| crystal | space group | case | theory | remark | result |
|---|---|---|---|---|---|
| Y7Au2S2 | Imm2 | - | r²SCAN | - | worst-axis resistivity scaling figure of merit ρ$_0$ × λ 103 ×10⁻¹⁶ Ω m²; degree of spin polarization of the current 16 % |
| tetragonal silver copper gallium telluride AgCu$_2$GaTe$_4$ | I$\bar{4}$2m | +1% biaxial strain in the (001) plane | r²SCAN | - | unit-cell parameter a 6.160 Å; cell length c 11.67 Å; density ρ 6.115 g/cm3; average nearest-neighbor distance 2.591 Å; shortest Te nearest-neighbour distance 2.559 Å; distance from Te to its farthest first-shell neighbor 2.737 Å |
| CaCu5-type YNi$_5$(30$\bar{3}$1) surface | - | - | r²SCAN | - | surface energy γ 2.12 J/m^2 |
| orthorhombic La-Mg-Al compound LaMg$_3$Al$_2$ | Immm | - | r²SCAN | - | absorptive part of the interband relative permittivity at 0.5 eV 40; absorptive part of the interband relative permittivity at 0.75 eV 43; absorptive part of the interband relative permittivity at 1 eV 40; absorptive part of the interband relative permittivity at 1.25 eV 38; absorptive part of the interband relative permittivity at 1.5 eV 38; absorptive part of the interband relative permittivity at 2 eV 33 |
| monoclinic iron tungsten nitride Fe$_3$W$_4$N$_8$ | C2/m | - | r²SCAN | - | Fe 3d partial density of states at the Fermi level per eV per Fe atom 0.76; W 5d partial density of states at the Fermi level per eV per W atom 0.18; N 2p partial density of states at the Fermi level per eV per N atom 0.11 |
| 4H-SiC | P6$_3$mc | interstitial oxygen atom complexed with oxygen on the carbon site | r²SCAN | - | pair binding energy (positive means attraction) for $\mathrm{O_{C}}^{••}$ + $\mathrm{O_{i}}^{×}$ -> ($\mathrm{O_{C}}$-$\mathrm{O_{i}}$)$^{••}$ 1.03 eV; pair binding energy (positive means attraction) for $\mathrm{O_{C}}^{×}$ + $\mathrm{O_{i}}^{×}$ -> ($\mathrm{O_{C}}$-$\mathrm{O_{i}}$)$^{×}$ 4.77 eV |
| In substituting for Si at the TiSi(001)/Si(111) interface | - | 1.95×10¹⁴ per cm² | HSE06 | a nearly equal site gives another shift; an idealized interface; the same calculation in r2SCAN failed its lab check | n-type SBH 0.72 eV; φ$_B$,p 0.43 eV |
| trigonal Cd$_3$Zn$_3$S$_2$Se$_4$ | P3m1 | - | r²SCAN | - | ΔH$_f$ -0.80 eV atom⁻¹ |